Computed values

We ran r2SCAN+rVV10 on ordered Cd0.5Zn0.5Cl2 (#12) and found that its volume of the conventional unit cell is 590.9 Å³ and its number of atoms in the cell is 24.
We ran r2SCAN+rVV10 on Tl2RbCs3Br6 (#12) and found that its conventional cell volume is 1004 Å³, its number of formula units Z is 2 and its volume per atom is 41.82 Å³.
We ran r²SCAN on Cu9Mg2Gd (#194) and found that its conventional cell volume is 343.7 Å³, its number of atoms in the cell is 24 and its volume per atom is 14.32 Å³.
When 2H epsilon-GaSe is calculated with PBE+D3(BJ), the cell volume (Z = 4) is 196.4 Å³.
We ran PBEsol on CoFe3Li4Se8 (#166) and found that its conventional cell volume (hexagonal axes, Z = 3) is 787.1 Å³.
When CaO (#194) is calculated with r²SCAN, the volume of the conventional unit cell (Z = 16) is 441.0 Å³ and the volume per atom is 13.78 Å³.
We ran LDA on MoSTe (#164) and found that its unit cell volume is 122.3 Å³ and its number of formula units Z is 2.
We ran r²SCAN on Ga4N3P (#6) and found that its cell volume V is 106.7 Å³ and its number of atoms in the cell is 8.
When CdNi4Mn7F24 (P312) is calculated with r2SCAN+U, the unit cell volume (Z = 1) is 446.4 Å³.
We ran r²SCAN on In2Se5 (I4/m) and found that its unit-cell volume is 393.1 Å³ and its number of atoms in the cell is 14.
We ran PBEsol on SnCaS2 (#123) and found that its unit cell volume is 92.65 Å³, its number of atoms in the cell is 4 and its volume per atom is 23.16 Å³.
When K2NiF6 (R-3m) is calculated with r²SCAN, the cell volume V (hexagonal axes) is 1122 Å³ and the number of formula units Z is 9.
We ran r2SCAN+rVV10 on NpIBr3 (Pmma) and found that its cell volume V (Z = 2) is 368.4 Å³.
When Fe2Ir2CaSrGe4 (#21) is calculated with SevenNet-l3i5 (machine-learned potential), the unit cell volume is 365.6 Å³ and the number of formula units Z is 2.
We ran PBE on half-Heusler SnNiU and found that its volume of the unit cell (Z = 4) is 262.1 Å³.
When Pt3Na2Te4 (#69) is calculated with PBEsol, the conventional cell volume (Z = 4) is 925.0 Å³.
When AgSbOS (#156) is calculated with PBEsol, the volume of the unit cell is 225.8 Å³, the number of atoms in the cell is 12 and the volume per atom is 18.82 Å³.
We ran r2SCAN+rVV10 on Al2AsN (#123) and found that its volume of the unit cell is 53.83 Å³, its number of formula units Z is 1 and its volume per atom is 13.46 Å³.
We ran PET-MAD-S 1.6 (machine-learned potential) on FeB-type TiB and found that its unit cell volume is 85.12 Å³ and its number of formula units Z is 4.
When NbSrO3 (#62) is calculated with r²SCAN, the conventional cell volume is 261.6 Å³ and the number of formula units Z is 4.
When LaHI2 (#63) is calculated with PET-MAD-S 1.6+D3(BJ) (machine-learned potential), the cell volume is 478.6 Å³ and the number of formula units Z is 4.
When GdGa6 (P4/nbm) is calculated with r²SCAN, the unit-cell volume is 266.8 Å³ and the number of atoms in the cell is 14.
We ran r²SCAN on Nb11Ti (#65) and found that its volume of the conventional unit cell (Z = 2) is 430.6 Å³.
We ran r²SCAN on Li3ScNi2 (P3) and found that its unit-cell volume (30 atoms) is 467.1 Å³ and its volume per atom is 15.57 Å³.